First-principles data

Q: What does r2SCAN+rVV10 give for 155Gd Mössbauer spectroscopy of GdYO2Br2 (P4mm)?
A: The Gd isomer shift relative to the SmPd3 source is 0.51 mm/s, the quadrupolar coupling constant at the Gd nucleus is 6.00 mm/s, the gadolinium electric field gradient (V_zz) is 13.6 ×10²¹ V/m² and the asymmetry parameter η of the Gd EFG tensor is 0.00.

Task: estimate the r²SCAN result for 155Gd Mössbauer spectroscopy of Rb3Gd(PO4)2 (P-3m1).
Answer: Gd isomer shift relative to the SmPd3 source 0.56 mm/s, quadrupolar coupling constant at the Gd nucleus 2.04 mm/s, gadolinium electric field gradient (V_zz) 4.64 ×10²¹ V/m² and asymmetry parameter η of the Gd EFG tensor 0.00

Task: estimate the r2SCAN+rVV10 result for the 155Gd Mössbauer spectrum of GdBrF2 (R-3m).
Answer: Gd isomer shift relative to the SmPd3 source 0.63 mm/s, quadrupolar coupling constant at the Gd nucleus 2.64 mm/s, gadolinium electric field gradient (V_zz) 6.00 ×10²¹ V/m² and asymmetry parameter η of the Gd EFG tensor 0.00